DFT results

HfCoGa2 (#63)
functional: DFT (PBEsol)
cell volume V: 235.2 Å³
number of atoms in the cell: 16

La3TiAu2Bi3 (#193)
functional: r²SCAN+rVV10
cell volume V (18 atoms): 490.0 Å³

Tl2PdBr5Cl (#8)
functional: r²SCAN+rVV10
volume of the unit cell: 513.4 Å³
number of atoms in the cell: 18

LiCuF4 (I4/mcm)
functional: r2SCAN meta-GGA
unit cell volume (Z = 4): 250.6 Å³

ordered Sn0.6Si0.4 (#8)
functional: PET-OMat-S (machine-learned potential)
unit-cell volume: 592.0 Å³
number of atoms in the cell: 20

Sc3InAl2N6 (#164)
functional: r2SCAN meta-GGA
unit cell volume: 126.7 Å³
number of formula units Z: 1

V3Mo (Immm)
functional: DFT (PBEsol)
volume of the conventional unit cell (8 atoms): 108.1 Å³
volume per atom: 13.51 Å³

SnTe (Pm-3m)
functional: DFT (PBEsol)
volume of the conventional unit cell (2 atoms): 55.29 Å³
volume per atom: 27.64 Å³

Hf2ZrGa3 (#65)
functional: DFT (PBEsol)
conventional cell volume (Z = 2): 214.2 Å³
volume per atom: 17.85 Å³

MgCd2Te3 (#9)
functional: r2SCAN meta-GGA
unit cell volume (Z = 4): 833.8 Å³

PbSn(AsO4)2 (#12)
functional: r2SCAN meta-GGA
unit cell volume: 347.3 Å³
number of atoms in the cell: 24

Ca3Ga4Si2 (#12)
functional: DFT (PBEsol)
cell volume (18 atoms): 384.2 Å³